Simulation summary

At the r2SCAN level, SrIr2GaSi in P4/nmm shows a N(EF) with SOC of 0.34 per eV per atom.
At the HSE06 with spin–orbit coupling level, CsCuZrSe3 in Cmcm, no. 63 shows an intrinsic c-axis thermopower at 600 K of 843 uV/K and an intrinsic c-axis thermopower at 900 K of 602 uV/K.
According to vdW-DF, a neutral antimony-site vacancy in a sheet of Cu2Sb2Se5 (36-atom simulation cell) (remark: doubtful) has a work function φ of 5.4 eV.
According to PET-OMat-S (machine-learned potential), Zr3N2 in Immm has a modulus of rigidity (Hill average) of 98.17 GPa, a VRH Young's modulus of 248.0 GPa, an isotropic Poisson ratio (VRH) of 0.263, a longitudinal acoustic velocity (polycrystalline average) of 6.702 km/s, a transverse sound velocity vt of the polycrystalline aggregate of 3.800 km/s and an elastic Debye temperature θD of 513.1 K.
At the r2SCAN level, Y2Ni3Si2 in C2/m, no. 12 shows an interband part of Im ε(ω) at a photon energy of 0.5 eV of 58, an interband part of Im ε(ω) at a photon energy of 0.75 eV of 37, an interband part of Im ε(ω) at a photon energy of 1 eV of 21, an interband part of Im ε(ω) at a photon energy of 1.25 eV of 19, an interband part of Im ε(ω) at a photon energy of 1.5 eV of 22 and an interband part of Im ε(ω) at a photon energy of 2 eV of 16.
At the GFN1-xTB (tight binding) level, In4NP3 in R3m (+2% biaxial strain in the (0001) plane) shows a cell volume per atom of 25 Å³ per atom.
According to r2SCAN, the Mössbauer signal from 119Sn nuclei in La4IrSn2 in C2/m, no. 12 has a Sn isomer shift relative to CaSnO3 or SnO2 of 1.94 mm/s, a Mössbauer quadrupole splitting of tin of -1.57 mm/s, an EFG Vzz (Sn) of 18.9 ×10²¹ V/m² and an EFG asymmetry parameter η at the Sn site of 0.13.
According to r2SCAN, BaTi18N18 in Cmmm, no. 65 (nonmagnetic calculation) has a calculated density of 5.17 g/cm³, an energy of cohesion of 6.49 eV/atom and a N(EF) of 0.433 per eV per atom.
At the r2SCAN level, Zr2V3Ir(10-10) in P63/mmc, no. 194 (13.3-Å-thick slab) shows a γ_surf of 2.5 J/m2.
According to r2SCAN, CaLaPtAu in Amm2, no. 38 has a DOS(EF) of 0.63 per eV per atom.
According to r²SCAN+rVV10, BaCu2AlSe4 in I222, no. 23 has a N_5d(EF) of Ba in states/(eV·Ba atom) of 0.036, a N_3d(EF) of Cu in states/(eV·Cu atom) of 0.68, a N_3p(EF) of Al in states/(eV·Al atom) of 0.045 and a N_4p(EF) of Se in states/(eV·Se atom) of 0.50.
At the r2SCAN level, Mg2Ag3Zn in Cmmm shows a bare Drude plasma energy of 7.65 eV, a minimum Drude plasma frequency over polarization directions of 7.37 eV, a first (lowest) plasmon energy of 8.04 eV, a quasi-static Q_LSPR (−ε1/ε2) at 633 nm of 0.83, a total solar absorptance of an opaque surface of 20 % and a luminous transmittance T_lum for a 10 nm thin film of 27 %.
According to r2SCAN, Al5PBi2Sb2 in R3m, no. 160 (+0.8% biaxial strain parallel to (0001)) has a lowest optical phonon frequency at Γ (imaginary shown as negative) of 31.04 cm-1.
According to r²SCAN+rVV10, the (0001) surface of Sb2TeSe2 in R-3m (ending in Se over Sb) has a γ_surf of 0.2 J/m2.
At the PET-OMAD-S (machine-learned potential) level, YTlTe2 in C2/m shows a compression modulus of 35 GPa.
At the r2SCAN level, Sc3Hf3FeAs2 in P-62m shows a volume scaling exponent of the magnetic moment of 1.03 and a bulk modulus −V(∂P/∂V) of 96.4 GPa.
At the r2SCAN level, Ag2GaBS4 in I-4, no. 82 (temperature: 300 K) shows a cubic anharmonic force as a percentage of the harmonic force at classical thermal displacements of 19, a four-phonon share of heat-carrying phonon scattering in per cent of 29 and a tunnelling contribution as a percentage of thermal conductivity of 15.
At the r2SCAN level, Na2MgSnSe4 in I-4, no. 82 (under 2 GPa) shows a relative volume change of -9.648 %.
According to r2SCAN, SrZnO2 in P3121 has an average atomic basin volume of strontium from Bader analysis of 17.6 Å3, an average atomic basin volume of zinc from Bader analysis of 11.2 Å3 and an average atomic basin volume of oxygen from Bader analysis of 15.9 Å3.
At the r2SCAN level, NaLa2Sb3O11 in Pn-3, no. 201 shows a cell volume per atom of 13 Å³ per atom.
At the HSE06 level, Ga on Al's site next to N on O's site in θ-Al2O3 in C2/m shows a net magnetic moment of the defect with charge +3 of 0 μB, a net magnetic moment of the defect with charge +1 of 0 μB, a net magnetic moment of the defect with charge 0 of 1 μB and a net magnetic moment of the defect with charge -1 of 0 μB.
At the HSEsol level, Ti2C in P-3m1, no. 164 shows a cell volume per atom of 13 Å³ per atom.
According to r2SCAN, Y2Ag2SeS3 in Cm has an Ag–S nearest-neighbor distance of 2.61 Å, an Ag–Se nearest-neighbor distance of 2.67 Å and an Y–S nearest-neighbor distance of 2.74 Å.
At the r²SCAN shifted to the HSE06 gap level, AgSb(SO4)2 in R-3, no. 148 shows a direct optical absorption onset E_onset at 1 μm⁻¹ of 4.91 eV, a calculated optical absorption onset relative to Eg of 0.16 eV, a direct optical absorption onset E_onset at 10 μm⁻¹ of 5.12 eV, a coefficient of direct absorption for 589 nm light of 0.00 per μm and a η_max of an ideal 0.5 μm thick solar cell (direct transitions only) of 0.0 %.